Formula & Space group & Theory & Result \\
\hline
rhombohedral Tl$_{2}$PbHgBr$_{6}$ & R3, rhombohedral & r2SCAN+rVV10 & unit cell volume (hexagonal axes, 30 atoms) 1041 Å³; volume per atom 34.69 Å³ \\
monoclinic Ca$_{4}$FeAl$_{5}$Si$_{6}$O$_{24}$(OH)$_{2}$ & Pm, monoclinic & r2SCAN+U & volume of the unit cell 457.2 Å³; number of atoms in the cell 44 \\
triclinic Ti$_{7}$Si$_{3}$ & P$\bar{1}$, triclinic & r2SCAN meta-GGA & unit-cell volume 626.0 Å³; number of formula units Z 4 \\
monoclinic Ba$_{2}$YZrO$_{6}$ & C2/m, monoclinic & r2SCAN meta-GGA & unit-cell volume (20 atoms) 318.0 Å³; volume per atom 15.90 Å³ \\
tetragonal PrZnH & P4/mmm, tetragonal & r2SCAN meta-GGA & unit cell volume 50.94 Å³; number of formula units Z 1; volume per atom 16.98 Å³ \\
tetragonal V$_{5}$MnRu$_{4}$ & P4/mmm, tetragonal & r2SCAN meta-GGA & unit cell volume 129.8 Å³; number of atoms in the cell 10; volume per atom 12.98 Å³ \\
monoclinic Ta$_{3}$GeAs$_{5}$ & C2, monoclinic & DFT (PBEsol) & volume of the unit cell (Z = 2) 293.6 Å³ \\
orthorhombic YTc$_{4}$Si$_{2}$ & Cmmm, orthorhombic & r2SCAN+rVV10 & volume of the unit cell (Z = 2) 226.5 Å³ \\